DFT-r2SCAN gives Sr2PdCuIn4 (Amm2) an electrons per atom (filled shells, Pd 4d) of 9.4, a band centre from the Fermi level (filled shells, Pd 4d) of -3.17 eV, an electrons per atom (filled shells, Cu 3d) of 9.7, a band centre from the Fermi level (filled shells, Cu 3d) of -3.15 eV, an electrons per atom (filled shells, In 5s) of 1.3 and a band centre from the Fermi level (filled shells, In 5s) of -5.51 eV. DFT-r2SCAN gives Fe3Ge2V2 (R3m) a mean longitudinal polar phonon of 47 meV. DFT-r2SCAN gives Ca6NZn16 (Im-3m) a shear modulus of 30.4 GPa, a Young's modulus of 78.8 GPa, a Poisson ratio of 0.30, a density of 5.28 g/cm³, a hydrostatic bulk modulus of 64.8 GPa and a universal anisotropy index of 1.7. r2SCAN+D3(BJ) gives Al3Br12In (C2) a hole mass (harmonic mean over directions) of 1.390 m_e and an energy of mixing from InBr3 and AlBr3 in the C2/m structure of 5.830 meV/atom.